At the DFT-PBEsol level, Na2C2O4 (space group I41/amd, tetragonal) shows a formation energy of -1.5 eV/atom. In experiments on Na2C2O4 (P21/c), the formation enthalpy is -1318 kJ/mol (298 K).
According to DFT-HSE06, Cs2LiYF6 (space group Fm-3m, cubic) has a calculated band-gap energy of 9.7 eV.
At the DFT-r2SCAN level, ThNi9Si4 (space group Ima2) shows a formation energy of -0.5 eV/atom.
At the Stillinger-Weber (force field) level, a two-dimensional crystal of WTe2 (-0.8% in-plane biaxial strain) shows a lowest zone-centre optic mode frequency (negative when imaginary) of 111.2 cm-1.
At the r²SCAN+rVV10 level, K2AgCuO4 (space group Cmmm, orthorhombic) shows a bulk modulus of 63 GPa.
At the r²SCAN+U level, CuFeCl4 (space group I-4, tetragonal) (remark: the magnetic order is undecided) shows a net spin moment of 0.8 μB/atom.
At the DFT-PBEsol level, SrCu2GeAs (space group I4mm) shows a ρ(300 K) of 17 uOhm cm.
At the DFT-HSE06 level, calcite-type CoCO3 (under uniaxial strain of +1.5% in the [0001] direction) shows a calculated band-gap energy of 4.6 eV.